DFT results

Crystal; Symmetry; Theory; Magnetic moment per formula unit [μB]
rhombohedral Mg9ScN2; R3m, #160; r²SCAN; 0.00